DFT results

β-Sb2Te3 (space group C2/m) by PBE+D3 -> cell volume 661.9 Å³, number of formula units Z 4
BaV2O5(SeO3) (space group Pnma) by optB88-vdW -> conventional cell volume 678.2 Å³, number of atoms in the cell 48
TlBiTe2 (space group R3m, No. 160) by PET-MAD-S 1.6 (machine-learned potential) -> cell volume (hexagonal axes) 433.0 Å³, number of atoms in the cell 12
K2CsOI (space group P4/mmm) by HSE06 hybrid DFT -> conventional cell volume 171.9 Å³, number of formula units Z 1
Li2FCl (space group P4/mmm, No. 123) by PET-MAD-S 1.6 (machine-learned potential) -> unit-cell volume (4 atoms) 51.52 Å³, volume per atom 12.88 Å³
RhCd2 (space group P4/mmm, No. 123) by DFT (PBEsol) -> cell volume (3 atoms) 60.82 Å³
B2 CoGa (space group Pm-3m, No. 221) by CHGNet 0.3.0 (machine-learned potential) -> unit cell volume (2 atoms) 23.95 Å³
Hf2ZrRu3Fe3Si3 (space group Imm2) by DFT (PBEsol) -> unit-cell volume 324.7 Å³, number of formula units Z 2, volume per atom 13.53 Å³